DFT results

We ran r2SCAN+rVV10 and r2SCAN on SrLaSbTe in R3m and found that its elastic constant (C11) is 80.2 GPa, its elastic constant (C12) is 22.9 GPa, its elastic constant (C13) is 31.0 GPa, its elastic constant (C33) is 66.3 GPa, its elastic constant (C44) is 35.5 GPa and its elastic constant (C14) is 12.7 GPa.

We ran r2SCAN meta-GGA on Ni3InSnS2 in R-3m and found that its elastic constant (C11) is 132 GPa, its elastic constant (C12) is 59.2 GPa, its elastic constant (C13) is 57.1 GPa, its elastic constant (C33) is 173 GPa, its elastic constant (C44) is 48.1 GPa and its elastic constant (C14) is -9.5 GPa.